Computed values

We ran r²SCAN with HSE06 band edges on chlorine incorporated on the oxygen sublattice (ClO) in α-La₂W₂O₉ (site 2i at 0.23 0.82 0.09) (remark: further charges may be stable) and found that its zero phonon line (hole capture at charge 0) is 3.57 eV, its relaxation energy (hole capture at charge 0) is 0.83 eV, its mean phonon energy (hole capture at charge 0) is 75 meV, its lower bound on the Huang Rhys factor (hole capture at charge 0) is 11.1, its classical barrier to nonradiative capture (hole capture at charge 0) is 2.27 eV and its emission peak if radiative (hole capture at charge 0) is 2.74 eV. When iron incorporated on the magnesium sublattice (FeMg) in clinopyroxene MgGeO₃ (site 4e at 0 0.09 0.25) is calculated with r²SCAN with HSE06 band edges, the zero phonon line (hole capture at charge 0) is 2.94 eV, the relaxation energy (hole capture at charge 0) is 0.77 eV, the mean phonon energy (hole capture at charge 0) is 81 meV, the lower bound on the Huang Rhys factor (hole capture at charge 0) is 9.4, the classical barrier to nonradiative capture (hole capture at charge 0) is 1.54 eV and the emission peak if radiative (hole capture at charge 0) is 2.18 eV. When a native germanium interstitial (Geᵢ) in PtIn₆Ge₂O₉ (Fm-3m, cubic) is calculated with r²SCAN with HSE06 band edges (remark: further charges may be stable), the zero phonon line (electron capture at charge +4) is 1.43 eV, the relaxation energy (electron capture at charge +4) is 0.63 eV, the mean phonon energy (electron capture at charge +4) is 36 meV, the classical barrier to nonradiative capture (electron capture at charge +4) is 0.26 eV, the emission peak if radiative (electron capture at charge +4) is 0.80 eV and the emission width at 300 K (electron capture at charge +4) is 0.46 eV. When oxygen incorporated on the nitrogen sublattice (ON) in Sr(SCN)₂ (C2/c, monoclinic) is calculated with r²SCAN with HSE06 band edges, the zero phonon line (electron capture at charge +1) is 2.57 eV, the relaxation energy (electron capture at charge +1) is 1.45 eV, the mean phonon energy (electron capture at charge +1) is 63 meV, the lower bound on the Huang Rhys factor (electron capture at charge +1) is 23.1, the classical barrier to nonradiative capture (electron capture at charge +1) is 0.22 eV and the emission peak if radiative (electron capture at charge +1) is 1.13 eV. When N on O's site in Bi2Si3O9 (P63/m) (site 12i at 0.08 0.66 0.61) is calculated with r²SCAN with HSE06 band edges, the zero phonon line (electron capture at charge 0) is 3.17 eV and the mean phonon energy (electron capture at charge 0) is 60 meV. When a tantalum antisite on the gallium site (TaGa) in wolframite-type GaTaO₄ (P2/c, monoclinic) is calculated with DD-RSH-CAM, the zero phonon line (hole capture at charge +1) is 5.00 eV, the relaxation energy (hole capture at charge +1) is 0.97 eV, the mean phonon energy (hole capture at charge +1) is 88 meV, the lower bound on the Huang Rhys factor (hole capture at charge +1) is 11.0, the classical barrier to nonradiative capture (hole capture at charge +1) is 4.19 eV and the emission peak if radiative (hole capture at charge +1) is 4.03 eV. We ran r²SCAN with HSE06 band edges on terbium incorporated on the barium sublattice (TbBa) in 1:2 ordered perovskite Ba₃MgNb₂O₉ (site 1a at 0 0 0) (remark: further charges may be stable) and found that its zero phonon line (hole capture at charge 0) is 3.82 eV, its relaxation energy (hole capture at charge 0) is 0.64 eV, its mean phonon energy (hole capture at charge 0) is 83 meV, its classical barrier to nonradiative capture (hole capture at charge 0) is 3.94 eV, its emission peak if radiative (hole capture at charge 0) is 3.18 eV and its emission width at 300 K (hole capture at charge 0) is 0.57 eV.